| Formula | Symmetry | Case | Method | Median MFP of heat-carrying phonons [nm] | Median speed of heat-carrying phonons [km/s] | Median phonon scattering time for heat-carrying modes [ps] |
|---|---|---|---|---|---|---|
| MgCd3Te4 | I-42m | at 300 K | r2SCAN+rVV10 | 170 | 1.6 | 93 |